Simulation summary

Within PBEsol, harmonic, HfOsP [Pnma] is found to have an edge ratio ν_high/ν_low of the lowest-frequency vibrational band gap calculated with PBEsol (1 if no gap opens) of 1.73, a harmonic ZPVE at the GGA-PBEsol level of 36.9 meV/atom and a vibrational entropy at 298 K (PBEsol) of 93.3 J/(mol K).
rock-salt PbPo (temperature: 300) was studied in self-consistent phonons (a learned potential corrected by r2SCAN+rVV10, on DFT's structure as the potential relaxed it when warm), where its SCPH phonon free energy at 300 K using a machine-learned potential corrected to r2SCAN equals -103.9 meV/atom and its vibrational entropy at 300 K from SCPH with an r2SCAN-corrected machine-learning potential equals 118.4 J/(mol K).
Ca2SiO4 [Pna21] was studied in a learned potential, harmonic, on a structure that the potential relaxed and DFT didn't, where its upper-to-lower edge frequency ratio of the lowest phonon band gap (machine-learning potential, 1 if no gap) equals 1.08, its vibrational zero-point energy calculated with a machine learning force field equals 77.3 meV/atom and its vibrational contribution to the entropy at T = 298 K (ML potential) equals 125.3 J/(mol K). Measurements on Ca2SiO4 (β (larnite), P21/c) find a standard entropy of 127.6 J/(mol K) (298.15 K).
Within DFT-PBEsol, Heusler YPd₂Pb is found to have a lowest ω_opt(Γ) (< 0 if imaginary) of 65.63 cm^-1, a linear CTE α_avg (300 K) of 20.65 ppm/°C, an average Grüneisen parameter at 300 K of 3.262, a heat capacity at 300 K under constant pressure of 105.16 J/(mol K) and a S_298.15 of 196.20 J/(mol K).
wurtzite ZnSe [P6₃mc] was studied in PET-OMAD-S (machine-learned potential), where its lowest ω_opt(Γ) (< 0 if imaginary) equals 54.04 cm^-1, its linear CTE α_avg (300 K) equals 8.947 ppm/°C, its linear thermal expansivity normal to the c-axis at 300 K equals 9.055 ppm/°C, its linear expansion coefficient α∥c at 300 K equals 8.730 ppm/°C, its average Grüneisen parameter at 300 K equals 0.972 and its heat capacity at 300 K under constant pressure equals 47.70 J/(mol K). In the lab, ZnSe (F-43m) shows a linear thermal expansion coefficient of 7.1 10⁻⁶/K (273 K), a linear thermal expansion coefficient of 7 10⁻⁶/K (298 K, approximate value) and a heat capacity of 48 J/(mol K) (polycrystal, 298 K). In the lab, ZnSe (zincblende, F-43m) shows a linear thermal expansion coefficient of 7.7 10⁻⁶/K (300 K) and a Grüneisen parameter of 0 (low-temperature limit, from thermal expansion).
Li1 Mo1 N2 [R3m] was studied in PBEsol, quasi-harmonic to first order, at constant pressure, with the electrons' part, if any, where its isobaric heat capacity Cp at 300 K (PBEsol) equals 79.2 J/(mol K).
TiCrC2 [R-3m] was studied in DFT-PBEsol, where its S_298.15 equals 60.96 J/(mol K).
F2 H1 Na1 [R3̄m] was studied in DFT-PBEsol, where its lowest ω_opt(Γ) (< 0 if imaginary) equals 154.8 cm^-1, its linear CTE α_avg (300 K) equals 29.40 ppm/°C, its linear thermal expansivity normal to the c-axis at 300 K equals 41.84 ppm/°C, its linear expansion coefficient α∥c at 300 K equals 4.511 ppm/°C, its average Grüneisen parameter at 300 K equals 1.169 and its heat capacity at 300 K under constant pressure equals 70.56 J/(mol K). Experiment gives it a heat capacity of 75 J/(mol K) (298 K).